Computed values

With r2SCAN, we obtain for Al$_5$As$_2$Sb$_3$ [Imm2, #44] a unit cell volume of 533.4 Å³, a number of formula units Z of 2 and a volume per atom of 26.67 Å³.
Calculations on CdHg$_5$S$_4$Te$_2$ [P3m1, #156] with HISS yield a cell volume V (12 atoms) of 339.2 Å³.
Calculations on RbK3N4F2 [Cm] with PET-MAD-S 1.6 (machine-learned potential) yield a cell volume of 381.1 Å³ and a number of atoms in the cell of 20.
Calculations on BaCu$_2$H$_4$ [Cc, #9] with r2SCAN yield a unit-cell volume (Z = 4) of 356.4 Å³.
With HSE06, we obtain for MnGe3O8 [Cmmm] a cell volume of 221.8 Å³ and a number of atoms in the cell of 24.
With r²SCAN+rVV10, we obtain for K$_2$RuBr$_6$ [C2/m, #12] a unit cell volume (36 atoms) of 1059 Å³ and a volume per atom of 29.41 Å³.
With r²SCAN+U, we obtain for BaYNiO4 [Pmmm] a cell volume V (28 atoms) of 368.8 Å³ and a volume per atom of 13.17 Å³.
Calculations on Ga(OH)$_2$Cl [P1, #1] with r2SCAN yield a cell volume V (24 atoms) of 283.9 Å³.
With r2SCAN, we obtain for Fe$_2$Al [I4/mmm, #139] a conventional cell volume (Z = 2) of 74.40 Å³.
With r2SCAN, we obtain for MgRhSn$_2$ [Cmcm, #63] a cell volume V of 325.4 Å³, a number of formula units Z of 4 and a volume per atom of 20.34 Å³.
With r2SCAN, we obtain for Zn2GeO3 [Pna21] a volume of the unit cell (Z = 4) of 325.4 Å³.
With GFN1-xTB (tight binding), we obtain for In$_4$NP$_2$As [R3m, #160] a cell volume V (hexagonal axes) of 586.3 Å³ and a number of atoms in the cell of 24.
With PET-OMat-S (machine-learned potential), we obtain for Zr$_4$CoNiGe$_2$Si$_2$ [Cm, #8] a volume of the conventional unit cell (20 atoms) of 330.2 Å³ and a volume per atom of 16.51 Å³.
With r2SCAN, we obtain for Ba$_2$SrSn$_2$ [P4/mbm, #127] a unit cell volume (10 atoms) of 414.9 Å³.
With SevenNet-l3i5 (machine-learned potential), we obtain for Ru3Pt2Ni [P3m1] a conventional cell volume of 85.41 Å³ and a number of atoms in the cell of 6.
With PBE, we obtain for KBiHf$_2$Se$_6$ [P4/mmm, #123] a volume of the conventional unit cell of 284.0 Å³ and a number of atoms in the cell of 10.
With r2SCAN, we obtain for Cs$_4$NaCd$_3$F$_{12}$ [Im$\bar{3}$m, #229] a cell volume (40 atoms) of 713.2 Å³.
Calculations on Mg2ZrIn [P4/mmm] with HSE06 yield a unit-cell volume (Z = 1) of 85.54 Å³.
Calculations on CdBr$_3$ [C2, #5] with PET-OMAD-S (machine-learned potential) yield a unit cell volume of 578.9 Å³, a number of formula units Z of 4 and a volume per atom of 36.18 Å³.
Calculations on HfZr$_2$O [Pnna, #52] with r2SCAN yield a volume of the unit cell (Z = 4) of 284.3 Å³.
With r2SCAN, we obtain for MnCo8 [I4/mmm] a unit cell volume (Z = 2) of 200.7 Å³.
With PET-OMAD-S (machine-learned potential), we obtain for Cd$_2$PbO$_4$ [Pbam, #55] a cell volume V of 187.9 Å³, a number of formula units Z of 2 and a volume per atom of 13.42 Å³.
Calculations on Ta$_4$CuAu$_2$ [Cmmm, #65] with SOGGA yield a cell volume V of 229.3 Å³ and a number of formula units Z of 2.
Calculations on La$_2$Rh$_3$PtGa$_4$ [P$\bar{4}$m2, #115] with r2SCAN yield a conventional cell volume of 189.2 Å³, a number of atoms in the cell of 10 and a volume per atom of 18.92 Å³.